Calculated properties

DFT-PBEsol predicts that C15 ZrMo2 (remark: without LO-TO splitting) has a highest zone-center phonon of 335 cm⁻¹.
r2SCAN+rVV10 predicts that RuPo2 (P31m) has a magnetic moment of 0.00 μB per atom.
r2SCAN+rVV10 gives Rb3LuI6 (C2) a computed band gap of 4.17 eV.
DFT-r2SCAN predicts that SrNI (C2/m) has a volume of 29.6 Å³ per atom.